TiV₂O₇ (space group #205) was studied in r²SCAN shifted to the HSE06 gap, where its onset of direct absorption at 10 per μm equals 3.86 eV, its direct absorption at 589 nm equals 0.00 per μm and its efficiency of an ideal solar cell 0.5 μm thick by direct absorption equals 1.0 %.
Al₃B₄N₅As₂ (space group #44) was studied in PET-OMAD-S (machine-learned potential) (remark: without LO-TO splitting), where its top optical phonon equals 991 cm-1.